Simulation summary

We ran r2SCAN+rVV10 on Ir1 Sb2 Y6 in P-62m, no. 189 and found that its ΔE_hull is 19 meV/atom, its cohesive energy is 5.28 eV atom⁻¹, its D(E_F) is 0.43 per eV per atom, its unrenormalized Sommerfeld coefficient γ_0 is 9.09 mJ/(mol K²), its ρ is 6.61 g/cm3 and its formation energy with SOC is -0.915 eV atom⁻¹.
We ran PBEsol+DMFT on Ir7 Rh1 in Fm-3m, no. 225 and found that its electronic heat capacity coefficient is 21.072 mJ/(mol K²).
When Ba2 In2 Mg1 in C2/m, no. 12 is calculated with DFT-r2SCAN, the ΔE_hull is 35 meV/atom, the cohesive energy is 2.58 eV atom⁻¹, the D(E_F) is 0.69 per eV per atom, the unrenormalized Sommerfeld coefficient γ_0 is 8.20 mJ/(mol K²) and the ρ is 4.80 g/cm3.
We ran r2SCAN+rVV10 on Cs2 Gd6 N2 Te7 in C2/m, no. 12 and found that its lattice vibrational entropy at 50 K is 143 J/(mol K), its lattice vibrational entropy at 100 K is 333 J/(mol K), its lattice vibrational entropy at 200 K is 578 J/(mol K), its lattice vibrational entropy at 298 K is 734 J/(mol K), its lattice vibrational entropy at 600 K is 1022 J/(mol K) and its lattice vibrational entropy at 1000 K is 1238 J/(mol K).
When Bi1 Cu1 Ge1 Y2 in P63/mmc, no. 194 is calculated with DFT-r2SCAN, the ΔE_hull is 25 meV/atom, the cohesive energy is 4.55 eV atom⁻¹, the D(E_F) is 0.21 per eV per atom, the unrenormalized Sommerfeld coefficient γ_0 is 2.50 mJ/(mol K²), the ρ is 7.29 g/cm3 and the formation energy with SOC is -0.878 eV atom⁻¹.
We ran PBEsol+DMFT on V2GaC in P63/mmc and found that its electronic heat capacity coefficient is 6.524 mJ/(mol K²).
When SrRh6B4 in P6/mmm is calculated with DFT-r2SCAN, the ΔE_hull is 57 meV/atom, the cohesive energy is 5.85 eV atom⁻¹, the D(E_F) is 0.28 per eV per atom, the unrenormalized Sommerfeld coefficient γ_0 is 7.3 mJ/(mol K²) and the ρ is 8.04 g/cm3.
In the lab, B (phase not stated) at ambient pressure shows a standard entropy of 1.4 cal/(mol K). When α-B in R-3m, no. 166 (5 GPa) is calculated with DFT-PBEsol, the entropy at 298.15 K is 5.082 J/(mol K).
We ran DFT-r2SCAN on La4 Mg1 O13 Si3 in P63, no. 173 and found that its lattice vibrational entropy at 50 K is 27 J/(mol K), its lattice vibrational entropy at 100 K is 105 J/(mol K), its lattice vibrational entropy at 200 K is 271 J/(mol K), its lattice vibrational entropy at 298 K is 407 J/(mol K), its lattice vibrational entropy at 600 K is 710 J/(mol K) and its lattice vibrational entropy at 1000 K is 960 J/(mol K).
We ran DFT-r2SCAN on Ge1 O6 Te2 in P21/c, no. 14 and found that its lattice vibrational entropy at 50 K is 17.1 J/(mol K), its lattice vibrational entropy at 100 K is 52.2 J/(mol K), its lattice vibrational entropy at 200 K is 120.6 J/(mol K), its lattice vibrational entropy at 298 K is 179.1 J/(mol K), its lattice vibrational entropy at 600 K is 310.5 J/(mol K) and its lattice vibrational entropy at 1000 K is 418.5 J/(mol K).
We ran DFT-r2SCAN on Au1 Ba1 In3 in I4mm, no. 107 and found that its ΔE_hull is 0.0 meV/atom, its cohesive energy is 3.15 eV atom⁻¹, its D(E_F) is 0.39 per eV per atom, its unrenormalized Sommerfeld coefficient γ_0 is 4.55 mJ/(mol K²), its ρ is 8.09 g/cm3 and its formation energy with SOC is -0.625 eV atom⁻¹.
We ran PBEsol+DMFT on Nb2 S8 W1 Zr1 in P3m1, no. 156 and found that its electronic heat capacity coefficient is 15.47 mJ/(mol K²).
When SrPd3CuB in P6/mmm is calculated with DFT-r2SCAN, the ΔE_hull is 0.0 meV/atom, the cohesive energy is 4.52 eV atom⁻¹, the D(E_F) is 0.23 per eV per atom, the unrenormalized Sommerfeld coefficient γ_0 is 3.24 mJ/(mol K²) and the ρ is 8.30 g/cm3.
We ran PBEsol+DMFT on a (101)-oriented slab of Ir1 Nb1 (around 9 angstroms thick, outermost niobium swapped out for tantalum) and found that its electronic heat capacity coefficient is 3.776 mJ/(mol K²).
When B2 Fe7 Y3 in R-3m, no. 166 is calculated with DFT-r2SCAN, the ΔE_hull is 52 meV/atom, the cohesive energy is 4.91 eV atom⁻¹, the D(E_F) is 0.32 per eV per atom, the unrenormalized Sommerfeld coefficient γ_0 is 9.0 mJ/(mol K²) and the ρ is 6.62 g/cm3.
We ran DFT-r2SCAN on Ba2 Cu1 O6 W1 in I4/mmm, no. 139 and found that its lattice vibrational entropy at 50 K is 21 J/(mol K), its lattice vibrational entropy at 100 K is 72 J/(mol K), its lattice vibrational entropy at 200 K is 167 J/(mol K), its lattice vibrational entropy at 298 K is 242 J/(mol K), its lattice vibrational entropy at 600 K is 397 J/(mol K) and its lattice vibrational entropy at 1000 K is 520 J/(mol K).
We ran PBEsol+DMFT on ordered CrW0.5Mo0.5N2 in P-6m2, no. 187 and found that its electronic heat capacity coefficient is 9.656 mJ/(mol K²).
We ran DFT-r2SCAN on Ti3Ni3Pd in P63/m and found that its ΔE_hull is 86 meV/atom, its cohesive energy is 4.97 eV atom⁻¹, its D(E_F) is 0.94 per eV per atom, its unrenormalized Sommerfeld coefficient γ_0 is 15.54 mJ/(mol K²) and its ρ is 7.49 g/cm3.
When Co2 Er3 Zn1 in P4/mmm, no. 123 is calculated with PBEsol+DMFT, the electronic heat capacity coefficient is 16.230 mJ/(mol K²).
When Rh1 Ru1 in P-6m2, no. 187 is calculated with PET-OMAD-S (machine-learned potential), the entropy at 298.15 K is 57.06 J/(mol K).
We ran PBEsol+DMFT on Mo1 Nb1 Se8 Ti2 in Cm, no. 8 (ε_biax = +1% in the (100) plane) and found that its electronic heat capacity coefficient is 36.04 mJ/(mol K²).
When Au3 Pr3 Sb4 in I-43d, no. 220 is calculated with r2SCAN+rVV10, the constant-volume heat capacity at 50 K is 128 J/(mol K), the constant-volume heat capacity at 100 K is 205 J/(mol K), the constant-volume heat capacity at 200 K is 237 J/(mol K), the constant-volume heat capacity at 298 K is 244 J/(mol K), the constant-volume heat capacity at 600 K is 248 J/(mol K) and the constant-volume heat capacity at 1000 K is 249 J/(mol K).
We ran DFT-r2SCAN on Mn8Sn2B3 in Pmmn and found that its ΔE_hull is 78 meV/atom, its cohesive energy is 4.09 eV atom⁻¹, its D(E_F) is 0.41 per eV per atom, its unrenormalized Sommerfeld coefficient γ_0 is 12.5 mJ/(mol K²), its ρ is 7.04 g/cm3 and its formation energy with SOC is -0.169 eV atom⁻¹.
When Co1 Pd2 Si4 Ti2 in P-3m1, no. 164 (uniaxially strained by +1.6% along [11-20]) is calculated with PBEsol+DMFT, the electronic heat capacity coefficient is 20.817 mJ/(mol K²).